1. MgSiAs2 (110) on a ZnGeAs2 (110) substrate, fit 2: r²SCAN+rVV10 interface separation work (W_sep) 1.01 J/m², minimum film–substrate interatomic distance 2.36 Å, interface dipole energy -0.25 eV
2. R-3m NaInS2(10-14) on Ibam Ba2ZnBi2(011): r²SCAN+rVV10 interface separation energy 0.491 J/m², shortest distance across the interface 2.66 Å, interface dipole potential -0.195 eV